formula & symmetry & functional & result \\
\hline
MnZnCsCl$_5$ & No. 15 & r2SCAN+U+rVV10 shifted to the HSE06 gap & n(0) 1.72; high-frequency dielectric constant ε$_∞$ 2.97; refractive index n (λ = 589 nm) 1.75; birefringence Δn at long wavelengths 0.027; birefringence Δn at 589 nm 0.029; Abbe no. 40 \\
BaBi2Te4 & Cmcm & r2SCAN+rVV10 shifted to the HSE06 gap & n(0) 4.07; high-frequency dielectric constant ε$_∞$ 16.6; refractive index n (λ = 589 nm) 5.52; birefringence Δn at long wavelengths 0.439; birefringence Δn at 589 nm 0.393; direct absorption onset at α = 1 μm⁻¹ 1.17 eV \\
Rb$_2$CsSiF$_7$ & No. 127 & r2SCAN shifted to the HSE06 gap & n(0) 1.45; high-frequency dielectric constant ε$_∞$ 2.09; refractive index n (λ = 589 nm) 1.45; birefringence Δn at long wavelengths 0.006; birefringence Δn at 589 nm 0.007; Abbe no. 110 \\
U$_3$BaRb$_4$O$_{12}$ & No. 229 & r2SCAN shifted to the HSE06 gap & n(0) 1.95; high-frequency dielectric constant ε$_∞$ 3.82; refractive index n (λ = 589 nm) 2.01; Abbe no. 23; direct absorption onset at α = 1 μm⁻¹ 4.07 eV; calculated absorption onset relative to the band gap 0.23 eV \\
V$_6$Mg$_2$Cu$_4$O$_{21}$ & No. 1 & r2SCAN shifted to the HSE06 gap & n(0) 2.00; high-frequency dielectric constant ε$_∞$ 4.01; refractive index n (λ = 589 nm) 2.07; birefringence Δn at long wavelengths 0.180; birefringence Δn at 589 nm 0.204; Abbe no. 21 \\
Ti$_2$Ga$_2$O$_7$ & No. 14 & r2SCAN shifted to the HSE06 gap & n(0) 1.94; high-frequency dielectric constant ε$_∞$ 3.75; refractive index n (λ = 589 nm) 1.98; birefringence Δn at long wavelengths 0.096; birefringence Δn at 589 nm 0.106; Abbe no. 33 \\
C15H17NO2 & P-1 & r2SCAN+rVV10 shifted to the HSE06 gap & n(0) 1.77; high-frequency dielectric constant ε$_∞$ 3.13; refractive index n (λ = 589 nm) 1.82; birefringence Δn at long wavelengths 0.243; birefringence Δn at 589 nm 0.284; Abbe no. 21 \\
In$_5$AgSe$_8$ & No. 5 & r2SCAN+rVV10 shifted to the HSE06 gap & n(0) 2.68; high-frequency dielectric constant ε$_∞$ 7.19; refractive index n (λ = 589 nm) 2.92; birefringence Δn at long wavelengths 0.036; birefringence Δn at 589 nm 0.028; direct absorption onset at α = 1 μm⁻¹ 1.24 eV \\
Ba3ThSe5S2 & #44 & r2SCAN+rVV10 shifted to the HSE06 gap & n(0) 2.37; high-frequency dielectric constant ε$_∞$ 5.60; refractive index n (λ = 589 nm) 2.52; birefringence Δn at long wavelengths 0.103; birefringence Δn at 589 nm 0.109; direct absorption onset at α = 1 μm⁻¹ 2.74 eV \\
ZrCsPS$_5$ & No. 2 & r2SCAN+rVV10 shifted to the HSE06 gap & n(0) 2.23; high-frequency dielectric constant ε$_∞$ 4.97; refractive index n (λ = 589 nm) 2.37; birefringence Δn at long wavelengths 0.165; birefringence Δn at 589 nm 0.233; Abbe no. 10 \\
RhLiCs$_2$Br$_6$ & No. 164 & r2SCAN+rVV10 shifted to the HSE06 gap & n(0) 1.96; high-frequency dielectric constant ε$_∞$ 3.83; refractive index n (λ = 589 nm) 2.04; birefringence Δn at long wavelengths 0.012; birefringence Δn at 589 nm 0.019; Abbe no. 14 \\
Ir$_2$TiHfSb$_2$ & No. 6 & r2SCAN shifted to the HSE06 gap & n(0) 3.70; high-frequency dielectric constant ε$_∞$ 13.7; refractive index n (λ = 589 nm) 4.34; birefringence Δn at long wavelengths 0.009; birefringence Δn at 589 nm 0.030; direct absorption onset at α = 1 μm⁻¹ 2.38 eV \\
PuLiKS$_3$ & No. 63 & r2SCAN shifted to the HSE06 gap & n(0) 2.36; high-frequency dielectric constant ε$_∞$ 5.57; refractive index n (λ = 589 nm) 3.06; birefringence Δn at long wavelengths 0.446; birefringence Δn at 589 nm 1.237; direct absorption onset at α = 1 μm⁻¹ 2.15 eV \\
ScCoSr$_2$O$_5$ & No. 4 & r2SCAN+U shifted to the HSE06 gap & n(0) 2.00; high-frequency dielectric constant ε$_∞$ 4.01; refractive index n (λ = 589 nm) 2.07; birefringence Δn at long wavelengths 0.032; birefringence Δn at 589 nm 0.040; Abbe no. 18 \\
VPaScO$_6$ & No. 5 & r2SCAN shifted to the HSE06 gap & n(0) 2.19; high-frequency dielectric constant ε$_∞$ 4.79; refractive index n (λ = 589 nm) 2.27; birefringence Δn at long wavelengths 0.080; birefringence Δn at 589 nm 0.096; Abbe no. 15 \\
Li2FeP2O7 & C2/c & r2SCAN+U shifted to the HSE06 gap & n(0) 1.57; high-frequency dielectric constant ε$_∞$ 2.47; refractive index n (λ = 589 nm) 1.59; birefringence Δn at long wavelengths 0.007; birefringence Δn at 589 nm 0.007; Abbe no. 60 \\